With DFT (r2SCAN), we obtain for tetragonal BaPr$_2$PdO$_5$ (P4/mbm, No. 127) a Ba c-axis RMS displacement at 298 K of 0.101 Å, a Ba RMS displacement ⊥ c at 298 K of 0.097 Å, a Pr c-axis RMS displacement at 298 K of 0.072 Å, a Pr RMS displacement ⊥ c at 298 K of 0.063 Å, a Pd c-axis RMS displacement at 298 K of 0.054 Å and a Pd RMS displacement ⊥ c at 298 K of 0.066 Å.
Calculations on orthorhombic Sr$_2$ZnAsP (Cmc2$_1$, No. 36) with r²SCAN+rVV10 yield a root-mean-square displacement of arsenic atoms along a at 298 K of 0.084 Å, an rms displacement u$_{rms}$ of As along [010] at T = 298 K of 0.094 Å, an As c-axis RMS displacement at 298 K of 0.117 Å, a root-mean-square displacement of phosphorus atoms along a at 298 K of 0.085 Å, an rms displacement u$_{rms}$ of P along [010] at T = 298 K of 0.112 Å and a P c-axis RMS displacement at 298 K of 0.091 Å.
With r²SCAN+U, we obtain for thallium jarosite (TlFe$_3$(SO$_4$)$_2$(OH)$_6$) a S c-axis RMS displacement at 298 K of 0.075 Å, a S RMS displacement ⊥ c at 298 K of 0.088 Å, an O c-axis RMS displacement at 298 K of 0.105 Å and an O RMS displacement ⊥ c at 298 K of 0.106 Å.
Calculations on orthorhombic CsHoCoSe$_3$ (Cmcm, No. 63) with r²SCAN+rVV10 yield a root-mean-square displacement of cesium atoms along a at 298 K of 0.130 Å, an rms displacement u$_{rms}$ of Cs along [010] at T = 298 K of 0.128 Å, a Cs c-axis RMS displacement at 298 K of 0.179 Å, a root-mean-square displacement of holmium atoms along a at 298 K of 0.088 Å, an rms displacement u$_{rms}$ of Ho along [010] at T = 298 K of 0.121 Å and a Ho c-axis RMS displacement at 298 K of 0.092 Å.
With DFT (r2SCAN), we obtain for Sr2CoScPO3 (P4/nmm) a Sr c-axis RMS displacement at 298 K of 0.079 Å, a Sr RMS displacement ⊥ c at 298 K of 0.091 Å, a Co c-axis RMS displacement at 298 K of 0.078 Å, a Co RMS displacement ⊥ c at 298 K of 0.073 Å, a Sc c-axis RMS displacement at 298 K of 0.078 Å and a Sc RMS displacement ⊥ c at 298 K of 0.062 Å.
With DFT (r2SCAN), we obtain for rhombohedral Ba$_7$Ti$_2$Nb$_4$O$_{21}$ (R-3m, No. 166) an O c-axis RMS displacement at 298 K of 0.087 Å and an O RMS displacement ⊥ c at 298 K of 0.089 Å.
Calculations on rhombohedral Ta$_7$Fe$_6$ (R-3m, No. 166) with DFT (r2SCAN) yield a Ta c-axis RMS displacement at 298 K of 0.062 Å, a Ta RMS displacement ⊥ c at 298 K of 0.060 Å, a Fe c-axis RMS displacement at 298 K of 0.063 Å and a Fe RMS displacement ⊥ c at 298 K of 0.061 Å.
Calculations on La3AgSnS7 (P63) with DFT (r2SCAN) yield an Ag c-axis RMS displacement at 298 K of 0.156 Å, an Ag RMS displacement ⊥ c at 298 K of 0.100 Å, a La c-axis RMS displacement at 298 K of 0.097 Å, a La RMS displacement ⊥ c at 298 K of 0.090 Å, a Sn c-axis RMS displacement at 298 K of 0.079 Å and a Sn RMS displacement ⊥ c at 298 K of 0.100 Å.
Calculations on rhombohedral cuprous nitrate (R-3c, No. 167) with DFT (r2SCAN) yield a Cu c-axis RMS displacement at 298 K of 0.119 Å, a Cu RMS displacement ⊥ c at 298 K of 0.123 Å, a N c-axis RMS displacement at 298 K of 0.119 Å, a N RMS displacement ⊥ c at 298 K of 0.102 Å, an O c-axis RMS displacement at 298 K of 0.138 Å and an O RMS displacement ⊥ c at 298 K of 0.114 Å.
With DFT (r2SCAN), we obtain for orthorhombic BaZn$_2$O$_3$ (Immm, No. 71) a root-mean-square displacement of barium atoms along a at 298 K of 0.080 Å, an rms displacement u$_{rms}$ of Ba along [010] at T = 298 K of 0.092 Å, a Ba c-axis RMS displacement at 298 K of 0.089 Å, a root-mean-square displacement of zinc atoms along a at 298 K of 0.080 Å, an rms displacement u$_{rms}$ of Zn along [010] at T = 298 K of 0.086 Å and a Zn c-axis RMS displacement at 298 K of 0.071 Å.
With DFT (r2SCAN), we obtain for tetragonal lithium nitride hydride (I4$_1$/a, No. 88) a Li c-axis RMS displacement at 298 K of 0.123 Å, a Li RMS displacement ⊥ c at 298 K of 0.137 Å, a N c-axis RMS displacement at 298 K of 0.083 Å, a N RMS displacement ⊥ c at 298 K of 0.106 Å, a H c-axis RMS displacement at 298 K of 0.191 Å and a H RMS displacement ⊥ c at 298 K of 0.166 Å.
Calculations on Pt2SnS6 (C2/m) with r²SCAN+rVV10 yield a root-mean-square displacement of sulfur atoms along a at 298 K of 0.093 Å, an rms displacement u$_{rms}$ of S along [010] at T = 298 K of 0.079 Å and a S c-axis RMS displacement at 298 K of 0.087 Å.
With r²SCAN+U, we obtain for alpha-NiMoO4 (C2/m) a root-mean-square displacement of nickel atoms along a at 298 K of 0.069 Å, an rms displacement u$_{rms}$ of Ni along [010] at T = 298 K of 0.071 Å, a Ni c-axis RMS displacement at 298 K of 0.066 Å, a root-mean-square displacement of molybdenum atoms along a at 298 K of 0.063 Å, an rms displacement u$_{rms}$ of Mo along [010] at T = 298 K of 0.064 Å and a Mo c-axis RMS displacement at 298 K of 0.059 Å.
With DFT (r2SCAN), we obtain for tetragonal Ti$_2$Pt$_2$AlSb (I-42d, No. 122) a Sb c-axis RMS displacement at 298 K of 0.067 Å and a Sb RMS displacement ⊥ c at 298 K of 0.066 Å.
With DFT (r2SCAN), we obtain for WC-type niobium(III) nitride a Nb c-axis RMS displacement at 298 K of 0.037 Å, a Nb RMS displacement ⊥ c at 298 K of 0.040 Å, a N c-axis RMS displacement at 298 K of 0.055 Å and a N RMS displacement ⊥ c at 298 K of 0.057 Å.
With DFT (r2SCAN), we obtain for monoclinic Ag$_2$PdPt$_3$S$_8$ (P2/m, No. 10) a root-mean-square displacement of silver atoms along a at 298 K of 0.125 Å, an rms displacement u$_{rms}$ of Ag along [010] at T = 298 K of 0.112 Å, an Ag c-axis RMS displacement at 298 K of 0.117 Å, a root-mean-square displacement of palladium atoms along a at 298 K of 0.072 Å, an rms displacement u$_{rms}$ of Pd along [010] at T = 298 K of 0.074 Å and a Pd c-axis RMS displacement at 298 K of 0.077 Å.
Calculations on pseudo-hollandite RbCr$_5$Se$_8$ with DFT (r2SCAN) yield a root-mean-square displacement of selenium atoms along a at 298 K of 0.086 Å, an rms displacement u$_{rms}$ of Se along [010] at T = 298 K of 0.082 Å and a Se c-axis RMS displacement at 298 K of 0.089 Å.
With DFT (r2SCAN), we obtain for rhombohedral Ca$_2$LaNbO$_6$ (R3, No. 146) an O c-axis RMS displacement at 298 K of 0.099 Å and an O RMS displacement ⊥ c at 298 K of 0.093 Å.
Calculations on monoclinic Ca$_2$Pd$_2$Al (C2/c, No. 15) with DFT (r2SCAN) yield a root-mean-square displacement of aluminum atoms along a at 298 K of 0.098 Å, an rms displacement u$_{rms}$ of Al along [010] at T = 298 K of 0.102 Å and an Al c-axis RMS displacement at 298 K of 0.089 Å.
Calculations on tetragonal Ca$_4$SbPO (I4mm, No. 107) with DFT (r2SCAN) yield a Ca c-axis RMS displacement at 298 K of 0.105 Å, a Ca RMS displacement ⊥ c at 298 K of 0.109 Å, a Sb c-axis RMS displacement at 298 K of 0.079 Å, a Sb RMS displacement ⊥ c at 298 K of 0.091 Å, a P c-axis RMS displacement at 298 K of 0.086 Å and a P RMS displacement ⊥ c at 298 K of 0.101 Å.
Calculations on orthorhombic La$_2$ZrS$_5$ (Pnma, No. 62) with DFT (r2SCAN) yield a root-mean-square displacement of lanthanum atoms along a at 298 K of 0.091 Å, an rms displacement u$_{rms}$ of La along [010] at T = 298 K of 0.074 Å, a La c-axis RMS displacement at 298 K of 0.087 Å, a root-mean-square displacement of zirconium atoms along a at 298 K of 0.079 Å, an rms displacement u$_{rms}$ of Zr along [010] at T = 298 K of 0.080 Å and a Zr c-axis RMS displacement at 298 K of 0.075 Å.
Calculations on AuCrS4 (P2/m) with DFT (r2SCAN) yield a root-mean-square displacement of gold atoms along a at 298 K of 0.103 Å, an rms displacement u$_{rms}$ of Au along [010] at T = 298 K of 0.068 Å, an Au c-axis RMS displacement at 298 K of 0.073 Å, a root-mean-square displacement of chromium atoms along a at 298 K of 0.075 Å, an rms displacement u$_{rms}$ of Cr along [010] at T = 298 K of 0.070 Å and a Cr c-axis RMS displacement at 298 K of 0.080 Å.
With DFT (r2SCAN), we obtain for t-CPPD (Ca$_2$P$_2$O$_7$·2H$_2$O) a root-mean-square displacement of calcium atoms along a at 298 K of 0.085 Å, an rms displacement u$_{rms}$ of Ca along [010] at T = 298 K of 0.097 Å, a Ca c-axis RMS displacement at 298 K of 0.092 Å, a root-mean-square displacement of hydrogen atoms along a at 298 K of 0.166 Å, an rms displacement u$_{rms}$ of H along [010] at T = 298 K of 0.168 Å and a H c-axis RMS displacement at 298 K of 0.171 Å.
Calculations on monoclinic Tb$_2$NiMnO$_6$ (P2$_1$/c, No. 14) with r²SCAN+U yield a root-mean-square displacement of terbium atoms along a at 298 K of 0.066 Å, an rms displacement u$_{rms}$ of Tb along [010] at T = 298 K of 0.061 Å, a Tb c-axis RMS displacement at 298 K of 0.065 Å, a root-mean-square displacement of nickel atoms along a at 298 K of 0.061 Å, an rms displacement u$_{rms}$ of Ni along [010] at T = 298 K of 0.061 Å and a Ni c-axis RMS displacement at 298 K of 0.059 Å.